orthorhombic K₂FeAlO₄ (No. 20) / r²SCAN+U / total spin moment: 0.00 μB/formula unit
orthorhombic MgRuAl (No. 47) / HISS / total spin moment: 0.46 μB/formula unit
tetragonal Sc₅FeSb₉ (No. 85) / GGA-PBE / total spin moment: 0.00 μB/formula unit
tetragonal AgFeTaO₄ (No. 95) / r²SCAN / total spin moment: 0.00 μB/formula unit
orthorhombic Cs₂Li₃CrTe₄ (No. 72) / r²SCAN / total spin moment: 3.0 μB/formula unit
Ca2Cr2Ge2C (I4/mmm) / r²SCAN+rVV10 / total spin moment: 4.1 μB/formula unit
PbBrCl (Pnma) / rev-vdW-DF2 / total spin moment: 0.00 μB/formula unit
orthorhombic Rb₂VS₃ (No. 63) / r²SCAN+rVV10 / total spin moment: 1.00 μB/formula unit
tetragonal LaPtAl₃ (No. 107) / r²SCAN / total spin moment: 0.00 μB/formula unit
orthorhombic FePd₅ (No. 65) / r²SCAN / total spin moment: 5.26 μB/formula unit
pyrochlore-type PbTcO₃ / r²SCAN / total spin moment: 2.51 μB/formula unit
ScInGaO2 (R-3m) / r²SCAN / total spin moment: 0.00 μB/formula unit
TlIF6 (R3) / r²SCAN / total spin moment: 0.00 μB/formula unit
orthorhombic Bi₂CdGeS₆ (No. 31) / r²SCAN+rVV10 / total spin moment: 0.00 μB/formula unit
tetragonal Ti₅RhCo₄ (No. 123) / r²SCAN (remark: other calculations of this phase find no net moment) / total spin moment: 4.32 μB/formula unit
monoclinic ZnSbCl₇ (No. 15) / r²SCAN+rVV10 / total spin moment: 0.00 μB/formula unit
orthorhombic K₂Co₃Ga₁₃ (No. 51) / GGA-PBEsol / total spin moment: 0.00 μB/formula unit
tetragonal MnAgAu₄ (No. 123) / r²SCAN / total spin moment: 0.00 μB/formula unit
orthorhombic BaZrO₂F₂ (No. 36) / r²SCAN / total spin moment: 0.00 μB/formula unit
tetragonal iron(III) tantalate (No. 119) / MN15-L / total spin moment: 0.00 μB/formula unit
tetragonal MnFe₂Al₂ (No. 107) / r²SCAN / total spin moment: 7.87 μB/formula unit
tetragonal SrMnRhGe₂ (No. 119) / HSE (remark: other calculations of this phase find no net moment) / total spin moment: 3.21 μB/formula unit
CdV4O9 (P4/n) / r²SCAN+U / total spin moment: 0.00 μB/formula unit
Sc2SiS (I41/amd) / r²SCAN / total spin moment: 0.00 μB/formula unit